CGeSi6 [R3m, rhombohedral] by PET-MAD-S 1.6 (machine-learned potential) -> volume of the unit cell (hexagonal axes) 422.2 Å³, number of formula units Z 3, volume per atom 17.59 Å³
Sc2PSe [Pmmn] by optPBE-vdW -> volume of the unit cell 159.4 Å³, number of formula units Z 2
ThS [Fm-3m] by PBE -> volume of the unit cell (Z = 4) 186.8 Å³
BiMg2K3O6 [C2/m, monoclinic] by r2SCAN -> volume of the unit cell 327.0 Å³, number of formula units Z 2
Ga5BN6 [R3] by GFN1-xTB (tight binding) -> volume of the unit cell (hexagonal axes, Z = 3) 411.2 Å³
KI [Fm-3m] by PET-OMAD-S+D3(BJ) (machine-learned potential) -> volume of the unit cell 318.4 Å³, number of formula units Z 4
Sc2SiGeSe6 [R3, rhombohedral] by rVV10 -> volume of the unit cell (hexagonal axes) 756.0 Å³, number of formula units Z 3
PbHgMgSiP4 [I-4, tetragonal] by r2SCAN0 -> volume of the unit cell (Z = 2) 371.1 Å³, volume per atom 23.19 Å³
Al2HfSc2C4 [R-3m, rhombohedral] by r2SCAN -> volume of the unit cell (hexagonal axes) 327.0 Å³, number of formula units Z 3, volume per atom 12.11 Å³
anatase (titanium(IV) oxide) by r2SCAN -> volume of the unit cell (Z = 4) 137.5 Å³, volume per atom 11.46 Å³
O [P42/mnm] by LDA -> volume of the unit cell 59.73 Å³, number of atoms in the cell 4
NbHfVC3 [P-3m1, trigonal] by r2SCAN+SOC -> volume of the unit cell 130.2 Å³, number of atoms in the cell 12
Ga3AlAu3CuZr4 [R3m, rhombohedral] by r2SCAN -> volume of the unit cell (hexagonal axes) 715.3 Å³, number of formula units Z 3
Cr2IrSe5 [P-1] by r2SCAN+rVV10 -> volume of the unit cell 315.0 Å³, number of formula units Z 2
SnLa2O4 [I4/mmm, tetragonal] by r2SCAN+rVV10 -> volume of the unit cell 225.8 Å³, number of atoms in the cell 14
Cs5HBr4 [C2/m, monoclinic] by r2SCAN-L -> volume of the unit cell 897.2 Å³, number of formula units Z 2, volume per atom 44.86 Å³
AgErTe2 [R-3m] by HISS -> volume of the unit cell (hexagonal axes, 12 atoms) 349.5 Å³
AuCs3O3 [C2/m, monoclinic] by HSE06 -> volume of the unit cell (Z = 4) 681.5 Å³, volume per atom 24.34 Å³
Ga3S4 [C2/m] by r2SCAN+D4 -> volume of the unit cell 256.1 Å³, number of atoms in the cell 14, volume per atom 18.30 Å³
Ta2NbVS10 [Pm] by r2SCAN+D3(BJ)+SOC -> volume of the unit cell (Z = 1) 376.7 Å³
InScO3 [R3c] by PBEsol -> volume of the unit cell (hexagonal axes, 30 atoms) 366.0 Å³
RuSbS [P21/c] by r2SCAN -> volume of the unit cell 222.0 Å³, number of atoms in the cell 12
MnRu2Ba3O9 [P63/mmc, hexagonal] by PBE+U -> volume of the unit cell 425.4 Å³, number of atoms in the cell 30
In5P2BiSb2 [R3m, rhombohedral] by SevenNet-0 (machine-learned potential) -> volume of the unit cell (hexagonal axes) 988.1 Å³, number of formula units Z 3
In4IrCo [I422, tetragonal] by MACE-MPA-0 (machine-learned potential) -> volume of the unit cell 237.7 Å³, number of formula units Z 2
VNdO3 [Pm-3m, cubic] by MACE-MPA-0 (machine-learned potential) -> volume of the unit cell 61.10 Å³, number of formula units Z 1
Cu7Ni3 [C2/m, monoclinic] by MACE-MPA-0 (machine-learned potential) -> volume of the unit cell 233.0 Å³, number of formula units Z 2
VMnB2 [Amm2] by PET-OMat-S (machine-learned potential) -> volume of the unit cell 69.56 Å³, number of formula units Z 2
HgZnAsI [P3m1] by PET-MAD-S 1.6+D3(BJ) (machine-learned potential) -> volume of the unit cell 115.6 Å³, number of formula units Z 1
CoS2 [Pa-3] by r2SCAN -> volume of the unit cell 168.8 Å³, number of atoms in the cell 12
CrPrB4 [Pbam, orthorhombic] by r2SCAN -> volume of the unit cell 257.3 Å³, number of formula units Z 4
GeSi2 [C2/m, monoclinic] by PET-OMAD-S (machine-learned potential) -> volume of the unit cell (12 atoms) 249.7 Å³